When 6H-rubidium magnesium chloride is calculated with r2SCAN+rVV10, the calculated band gap is 5.72 eV.

We ran PBEsol on tetragonal potassium selenide (KSe$_{8}$) (No. 119) and found that its energy of formation is -0.07 eV per atom.

We ran r2SCAN on Ca2SnSbN (P4/mmm) and found that its field gradient Vzz (Ca) is -7.30 ×10²¹ V/m², its field gradient's asymmetry (Ca) is 0.12, its quadrupole coupling size (Ca) is 7.20 MHz, its highest NQR line (Ca) is 1.54 MHz, its field gradient Vzz (Sn) is -5.29 ×10²¹ V/m² and its field gradient's asymmetry (Sn) is 0.00.

When Sc2PdGa2 (P4/mbm) is calculated with r2SCAN, the nearest neighbours (Ga–Ga) is 2.53 Å, the nearest neighbours (Pd–Ga) is 2.60 Å and the nearest neighbours (Sc–Ga) is 2.75 Å.